{"compound": "K2InGaSn4", "space_group": "Cc, #9", "system": "temperature: 600, bands: hse06, carriers: holes, doping: 19", "method": "perturbation theory (r2SCAN)", "electronic permittivity, as AMSET was given it": 20.4}
{"compound": "HgTe4", "space_group": "P3121, #152", "system": "temperature: 300, bands: hse06, carriers: electrons, doping: 19", "method": "perturbation theory (r2SCAN)", "electronic permittivity, as AMSET was given it": 23.5}
{"compound": "Mg2SeS", "space_group": "P-4m2, #115", "method": "perturbation theory (r2SCAN)", "electronic permittivity, as AMSET was given it": 4.0}